crystal  symmetry  case  functional  result  lab value
GaInP2  P-4m2, #115  superlattice with 2/2 periodicity  PET-OMAD-S (machine-learned potential)  mean lattice thermal conductivity at 300 K 31.96 W/(m K); lattice thermal conductivity across the c axis at 300 K 35.28 W/(m K); lattice thermal conductivity along the c axis at 300 K 25.31 W/(m K); mean lattice thermal conductivity at 300 K with a single isotope of each element 32.79 W/(m K)  -
AlIn2P3  C222_1, #20  -  PET-OMat-S (machine-learned potential)  mean lattice thermal conductivity at 300 K 23.90 W/(m K); mean lattice thermal conductivity at 300 K with a single isotope of each element 23.95 W/(m K)  -
zinc-blende HgTe  -  -  PBEsol  mean lattice thermal conductivity at 300 K 2.275 W/(m K); mean lattice thermal conductivity at 300 K with a single isotope of each element 2.285 W/(m K)  thermal conductivity 2 W/(m K)
MgZn3Te4  P-4m2  -  PET-OMAD-S (machine-learned potential)  mean lattice thermal conductivity at 300 K 11.53 W/(m K); lattice thermal conductivity across the c axis at 300 K 13.12 W/(m K); lattice thermal conductivity along the c axis at 300 K 8.357 W/(m K); mean lattice thermal conductivity at 300 K with a single isotope of each element 11.91 W/(m K)  -